Crystal; Symmetry; System; Method; Drift mobility at 300 K [cm²/(V s)]; Weighted mobility at 300 K [cm²/(V s)]; Diffusion coefficient at 300 K [cm²/s]; Momentum relaxation time at 300 K [fs]; Acoustic branches share of resistance to nearest 5 percent; Conductivity mass at 300 K [m_e]
Zn7MgSe8; F-43m; negative charge carriers (e⁻); PBEsol on HSE06 bands; 660; 35; 17; 56; 0.00; 0.15